DFT results

compound	symmetry	theory	result
Na$_{2}$SrGeI$_{6}$	#146	r2SCAN+rVV10	unit cell volume (hexagonal axes) 1151 Å³; number of formula units Z 3; volume per atom 38.36 Å³
SmCr$_{2}$Si$_{2}$	#139	PBEsol	unit cell volume (10 atoms) 162.1 Å³; volume per atom 16.21 Å³
VNi$_{2}$Te$_{3}$	#11	r2SCAN+D3(BJ)	unit cell volume (12 atoms) 256.5 Å³; volume per atom 21.37 Å³
CaSrBi	Imm2	PBEsol	unit cell volume 421.0 Å³; number of atoms in the cell 12